Simulation summary

MnTa3B4 (Pmm2) was studied in MACE-MPA-0 (machine-learned potential), where its formation energy per atom equals -0.69 eV atom⁻¹.